We ran DFT-r2SCAN on KMgPO4 [P21/c] and found that its unit cell volume is 826.0 Å³, its number of atoms in the cell is 56 and its volume per atom is 14.75 Å³.
We ran DFT-r2SCAN on Ni$_{4}$AuIn [C2/m, #12] and found that its volume of the conventional unit cell (Z = 2) is 157.2 Å³.